First-principles data

PBEsol gives MoCrCN (P-3m1) a cell volume V of 71.74 Å³ and a number of atoms in the cell of 8. r2SCAN gives SnPtZr (P-62c) a volume of the unit cell of 353.3 Å³, a number of atoms in the cell of 18 and a volume per atom of 19.63 Å³. r2SCAN predicts that Sr2AlNbO6 (Fm-3m) has a volume of the unit cell (40 atoms) of 472.0 Å³. PBEsol gives InPd₅Ge (P4/mmm) a volume of the unit cell of 110.6 Å³, a number of atoms in the cell of 7 and a volume per atom of 15.79 Å³. PBE predicts that beta-manganese dioxide (P4₂/mnm) (remark: not the ground state) has a conventional cell volume of 57.20 Å³, a number of formula units Z of 2 and a volume per atom of 9.534 Å³. r2SCAN+rVV10 gives Au2SnBi (R3m) a unit cell volume (hexagonal axes, Z = 3) of 291.7 Å³. PBEsol predicts that InNiLa (P-62m) has a cell volume V of 193.6 Å³ and a number of atoms in the cell of 9. r2SCAN predicts that AlMnB (C2/m) has a conventional cell volume of 123.4 Å³ and a number of atoms in the cell of 12. PBE predicts that Li₁₂Cl₉I₂Br (C2/m) has a volume of the unit cell (Z = 2) of 916.3 Å³ and a volume per atom of 19.09 Å³. PET-OMAD-S (machine-learned potential) gives SnCu₃CdMg (P6₃mc) a unit cell volume (Z = 2) of 190.3 Å³ and a volume per atom of 15.86 Å³. rev-vdW-DF2 gives GeSi₇ (Cmm2) a unit cell volume of 349.5 Å³ and a number of atoms in the cell of 16. r2SCAN+rVV10 gives ZrIBr (C2/m) a unit cell volume (Z = 4) of 347.2 Å³ and a volume per atom of 28.93 Å³.